Within r²SCAN, tetragonal RbCaH2F (P4/mmm) (-0.8% strain applied along the [100] axis) is found to have an energy difference ΔE with respect to the unstrained lattice of 0.204 meV atom⁻¹ and a uniaxial stress σ (positive in tension) of -0.458 GPa. AlBN2 (P-4m2) (+1.5% biaxial strain in the (110) plane) was studied in PET-MAD-S 1.6 (machine-learned potential), where its energy difference ΔE with respect to the unstrained lattice equals 5.339 meV atom⁻¹ and its direction-averaged in-plane stress σ_ip (positive for tension) equals 6.931 GPa. Within rev-vdW-DF2, trigonal In4Ga2Te3Se3 (P3m1) ((0001) biaxial strain, ε = +2.4%) is found to have an energy difference ΔE with respect to the unstrained lattice of 6.947 meV atom⁻¹ and a direction-averaged in-plane stress σ_ip (positive for tension) of 1.522 GPa. Within PET-OMat-S (machine-learned potential), orthorhombic HfTiCr4 (Pmma) (-1.5% strain applied along the [100] axis) is found to have an energy difference ΔE with respect to the unstrained lattice of 1.756 meV atom⁻¹ and a uniaxial stress σ (positive in tension) of -2.633 GPa. Within Stillinger-Weber (force field), rhombohedral CdZn4S3Te2 (R3m) ((11-20) biaxial strain, ε = +0.75%) is found to have an energy difference ΔE with respect to the unstrained lattice of 1.214 meV atom⁻¹ and a direction-averaged in-plane stress σ_ip (positive for tension) of 1.057 GPa. trigonal SrMg2N2 (P-3m1) ([1-100] axis strained by +1.5%, remaining dimensions unchanged) was studied in OFR2, where its energy difference ΔE with respect to the unstrained lattice equals 1.743 meV atom⁻¹ and its uniaxial stress σ (positive in tension) equals 2.858 GPa. rhombohedral Hg2Zn3S5 (R3m) ([11-20] axis strained by +2%, remaining dimensions unchanged) was studied in SevenNet-l3i5 (machine-learned potential), where its energy difference ΔE with respect to the unstrained lattice equals 2.298 meV atom⁻¹ and its uniaxial stress σ (positive in tension) equals 1.587 GPa. trigonal Te (tellurium) (P3121) (+1% strain applied along the [0001] axis) was studied in PBEsol+D3 (remark: doubtful: it relaxed to a cell whose proportions differ from the given one's by over 8%), where its energy difference ΔE with respect to the unstrained lattice equals 0.630 meV atom⁻¹ and its uniaxial stress σ (positive in tension) equals 0.630 GPa. monoclinic RbKCaSnO4 (P2/m) ((001) biaxial strain, ε = +1.5%) was studied in r²SCAN+rVV10+SOC, where its energy difference ΔE with respect to the unstrained lattice equals 4.390 meV atom⁻¹ and its direction-averaged in-plane stress σ_ip (positive for tension) equals 3.021 GPa. Within SevenNet-0+D3(BJ) (machine-learned potential), dehydroxylated pyrophyllite (Al2Si4O11) ((001) biaxial strain, ε = +1.5%) is found to have an energy difference ΔE with respect to the unstrained lattice of 5.178 meV atom⁻¹ and a direction-averaged in-plane stress σ_ip (positive for tension) of 4.312 GPa. Within HISS, tetragonal Ti4CrN4 (I4/m) ((001) biaxial strain, ε = +1.2%) (remark: doubtful) is found to have an energy difference ΔE with respect to the unstrained lattice of 4.018 meV atom⁻¹ and a direction-averaged in-plane stress σ_ip (positive for tension) of 5.226 GPa. orthorhombic Zr2TiRh3 (Immm) (+1.5% strain applied along the [001] axis) was studied in PET-OMat-S (machine-learned potential), where its energy difference ΔE with respect to the unstrained lattice equals 1.715 meV atom⁻¹ and its uniaxial stress σ (positive in tension) equals 2.071 GPa. gamma-InSe (R3m) (-2% biaxial strain in the (0001) plane) was studied in r²SCAN+D3(BJ), where its energy difference ΔE with respect to the unstrained lattice equals 6.732 meV atom⁻¹ and its direction-averaged in-plane stress σ_ip (positive for tension) equals -1.854 GPa. tetragonal Sc2ZrIn (P4/mmm) ((001) biaxial strain, ε = -2%) was studied in r²SCAN+D3(BJ)-ATM (remark: doubtful), where its energy difference ΔE with respect to the unstrained lattice equals 3.960 meV atom⁻¹. Within PET-OMAD-S+D3(BJ) (machine-learned potential), monoclinic S (sulfur) (P21/c) ((010) biaxial strain, ε = +2%) (remark: doubtful: it relaxed to a cell whose proportions differ from the given one's by over 8%) is found to have an energy difference ΔE with respect to the unstrained lattice of 1.339 meV atom⁻¹ and a direction-averaged in-plane stress σ_ip (positive for tension) of 0.481 GPa. Within GGA-PBEsol, Ga3Al2As5 (I-4m2) (+3% uniaxial strain along [100]) is found to have an energy difference ΔE with respect to the unstrained lattice of 6.476 meV atom⁻¹, a uniaxial stress σ (positive in tension) of 3.050 GPa and a hole eff. mass (directional harmonic avg.) of 0.139 m_e. tetragonal Cu2ZnI4 (I-42m) (+1% strain applied along the [100] axis) was studied in r²SCAN, where its energy difference ΔE with respect to the unstrained lattice equals 0.203 meV atom⁻¹ and its uniaxial stress σ (positive in tension) equals 0.207 GPa. AlB2-type yttrium disilicide (+3.6% strain applied along the [1-100] axis) was studied in HSE (remark: doubtful), where its energy difference ΔE with respect to the unstrained lattice equals -13.98 meV atom⁻¹. Within SCAN, wurtsalt ZnZrN2 ((0001) biaxial strain, ε = +3%) is found to have an energy difference ΔE with respect to the unstrained lattice of 29.52 meV atom⁻¹ and a direction-averaged in-plane stress σ_ip (positive for tension) of 12.27 GPa. monoclinic ZrTa2SnSe8 (P2/m) (-2% strain applied along the [010] axis) was studied in rev-vdW-DF2, where its energy difference ΔE with respect to the unstrained lattice equals 2.626 meV atom⁻¹ and its uniaxial stress σ (positive in tension) equals -1.520 GPa. tetragonal Pd6NiAg (P4/mmm) (-0.5% strain applied along the [001] axis) was studied in MACE-MPA-0 (machine-learned potential), where its energy difference ΔE with respect to the unstrained lattice equals 0.082 meV atom⁻¹ and its uniaxial stress σ (positive in tension) equals -0.341 GPa. Within GGA-PBEsol, rhombohedral Li2NaInCl6 (R3) ((10-10) biaxial strain, ε = -1.6%) is found to have an energy difference ΔE with respect to the unstrained lattice of 1.606 meV atom⁻¹ and a direction-averaged in-plane stress σ_ip (positive for tension) of -0.753 GPa. Within r²SCAN, thortveitite-type In2Ge2O7 (C2/m) (-2.4% biaxial strain in the (100) plane) is found to have an energy difference ΔE with respect to the unstrained lattice of 9.626 meV atom⁻¹ and a direction-averaged in-plane stress σ_ip (positive for tension) of -4.674 GPa. Within DFT-LDA, orthorhombic TiSi3C4 (Pmm2) ((001) biaxial strain, ε = -0.5%) is found to have an energy difference ΔE with respect to the unstrained lattice of 0.592 meV atom⁻¹ and a direction-averaged in-plane stress σ_ip (positive for tension) of -1.783 GPa. cubic Cu4Al (P213) ((110) biaxial strain, ε = -1%) was studied in EAM (force field), where its energy difference ΔE with respect to the unstrained lattice equals 0.697 meV atom⁻¹ and its direction-averaged in-plane stress σ_ip (positive for tension) equals -0.854 GPa. Within r²SCAN, monoclinic BaSrLaTaO6 (Cm) ([001] axis strained by +3%, remaining dimensions unchanged) is found to have an energy difference ΔE with respect to the unstrained lattice of 9.574 meV atom⁻¹ and a uniaxial stress σ (positive in tension) of 6.619 GPa. Within SG4, tetragonal Al2Te3 (aluminum telluride) (I41md) ([110] axis strained by +3.6%, remaining dimensions unchanged) is found to have an energy difference ΔE with respect to the unstrained lattice of 4.381 meV atom⁻¹ and a uniaxial stress σ (positive in tension) of 1.185 GPa. orthorhombic CdHg4Se3STe (C2221) ((010) biaxial strain, ε = -1%) was studied in GGA-PBEsol, where its energy difference ΔE with respect to the unstrained lattice equals 0.770 meV atom⁻¹ and its direction-averaged in-plane stress σ_ip (positive for tension) equals -0.428 GPa. orthorhombic In3AlAs2Sb2 (Cmm2) ([010] axis strained by +1%, remaining dimensions unchanged) was studied in GGA-PBEsol, where its energy difference ΔE with respect to the unstrained lattice equals 0.808 meV atom⁻¹ and its uniaxial stress σ (positive in tension) equals 0.878 GPa. Within PET-MAD-S 1.6 (machine-learned potential), orthorhombic Ge2N2O (Cmc21) (+1% strain applied along the [010] axis) is found to have an energy difference ΔE with respect to the unstrained lattice of 0.600 meV atom⁻¹ and a uniaxial stress σ (positive in tension) of 1.410 GPa. Within r²SCAN+SOC, η-AuSn4 (Ccce) (+1.6% strain applied along the [100] axis) (remark: doubtful) is found to have an energy difference ΔE with respect to the unstrained lattice of 1.209 meV atom⁻¹. tetragonal SrCu2O2 (I41/amd) (+2% strain applied along the [001] axis) was studied in rigid-ion Morse (force field) (remark: doubtful: it relaxed to a cell whose proportions differ from the given one's by over 8%), where its energy difference ΔE with respect to the unstrained lattice equals 2.614 meV atom⁻¹ and its uniaxial stress σ (positive in tension) equals 2.994 GPa.